Q: What does Boltzmann equation in r2SCAN+rVV10 give for AgCuHgGeTe$_4$ [I$\bar{4}$, #82]?
A: The mean width of the phonons, as a share of their frequency, in r2SCAN with dispersion forces at 300 K is 4.2 %.